Computed values

crystal; symmetry; system; theory; theoretical E_gap [eV]
Ge3Si13; R3m; on the lattice of Sn3Si13; hybrid DFT (HSE06); 1.24
VFe14Zn; Cmmm; -; DFT (r2SCAN); 0.00